1. SnO1.875Te0.125 (P42/mnm), configurationally random alloy: r2SCAN meta-GGA (remark: The cell didn't keep the structure that is given, since its atoms moved up to 2.2 Å from their sites, so its values are those of a distorted form; The semilocal gap was 1.58 eV narrower at other k-points than at the end members' valleys, so the gap is too wide by about that) mixing energy 187.3 meV/atom, interaction parameter 4.795 eV per shared site, density 6.85 g/cm³, volume above Vegard's law 1.7 %
2. NiFe2Cl8 (C2/m): HSE06 hybrid DFT sizes of the largest moments within atomic spheres (Fe) 3.89 μB, sizes of the largest moments within atomic spheres (Ni) 1.66 μB, sizes of the largest moments within atomic spheres (Cl) 0.20 μB
3. titanium diarsenide (C2/m): r2SCAN meta-GGA reflectance (450 nm) 52 %, reflectance (550 nm) 50 %, reflectance (633 nm) 51 %, reflectance (650 nm) 52 %
4. CdAl4O7 (C2/c): r2SCAN meta-GGA formation energy -2.95 eV/atom
5. Nb4AuIn (Cmmm): r2SCAN meta-GGA superconducting gap 0.10 meV, London penetration depth 47 nm, coherence length 780 nm, Sommerfeld coefficient with phonon enhancement 12 mJ/(K² mol of formula units), states of both spins at Fermi level 0.56 per eV per atom, plasma energy 5.1 eV
6. Te3Se4 (C2/m): r2SCAN + spin-orbit coupling (remark: The undoped crystal's own electrons and holes change the coefficient by 10 μV/K or more up to 10²¹ per cm³ at 300 K, up to 10²¹ at 600 K and up to 10²¹ at 900 K, and the second set's often at heavier doping and lower temperature too. Those values, of which some even have their sign reversed, hang on the overlap, and on giving electrons and holes the same relaxation time. r2SCAN can close a real gap. HSE06 gives these bands no gap) undoped conductivity over relaxation time (third, 300 K) 40 ×10¹⁸ per Ω m s, undoped conductivity over relaxation time (third, 600 K) 39 ×10¹⁸ per Ω m s, undoped conductivity over relaxation time (third, 900 K) 37 ×10¹⁸ per Ω m s
7. V2OS3 (P21/m): r2SCAN+rVV10 (remark: the magnetic order is undecided) largest atomic moment 1.07 μB, magnetisation 0.23 T, lead of parallel spins over the best other order 1 meV per magnetic atom
8. LiNaAg2I4 (I-42m): r2SCAN+rVV10 volume 35.6 Å³/atom
9. orthorhombic tridymite (silicon(IV) oxide) (C2221), +1.6% strain along the [100] axis, no transverse cell relaxation: HSE06 hybrid DFT theoretical band gap 7.35 eV [observed: unstrained SiO2 (phase not stated): band gap = 9.0 eV (300 K)]
10. Sc2InAl2N5 (R-3m): DFT (PBEsol) long-wavelength refractive index (mean over directions) 2.931
11. open-framework elemental silicon (Si24), Vac(Si), 8f (0, 0.03, 0.09): DD-RSH-CAM (remark: In silicon so small a cell misses the pairing of the vacancy's bonds, so +1 comes out stable, which it isn't, and in r2SCAN the levels were 0.4 eV off) transition level above valence band (0/-1) 0.73 eV, transition level below conduction band (0/-1) 0.26 eV
12. CuAl2Se4 (I-42m): r2SCAN meta-GGA colour CIELAB (L*) 40, colour CIELAB (a*) 1, colour CIELAB (b*) -10, colour CIELAB (C*) 10